formula & space group & case & functional & remark & result \\
\hline
BaPb2Se3 & Immm & - & r²SCAN & - & E_g (r2SCAN, no SOC) 1.74 eV \\
Al₂Sn₂S₅ & Pna2₁ & - & r²SCAN & - & energy above the ground-state hull 0.0 meV atom⁻¹; cohesive energy (E_coh) 4.09 eV per atom; D_calc 3.44 g/cc; E_form (SOC) -0.923 eV per atom \\
TaIrCuAl₅ & P3m1 & - & TM & - & DOS within ~0.2 eV of E_F 0.435 states/eV per atom \\
CrPd₅Se & P4/mmm & - & r²SCAN & - & resistivity × MFP, worst axis 15.6 ×10⁻¹⁶ Ω m² \\
B4SbAs3 & P-43m & - & r²SCAN & - & bulk modulus B 129 GPa \\
(SnO₂)₀.₇₈(Ga₂O₃)₀.₂₂ glass & - & - & r2SCAN with HSE06's shift & a learned potential made the glass & refractive index at 633 nm 2.019 \\
Fe₃NiPt₂ & C2/m & - & r²SCAN & - & saturation magnetisation μ_0M_s 1.55 T; electron spin polarisation at ε_F -48 % \\
Mo₂RuPtSi₂ & P2₁/c & 2:2 superlattice & r²SCAN & - & D_calc 10.63 g/cc; average distance from each atom to its closest neighbor 2.417 Å; lattice constant a 7.690 Å; b lattice parameter 7.147 Å; unit-cell parameter c 6.186 Å; ∠(a, c) of the conventional cell 90.16 deg \\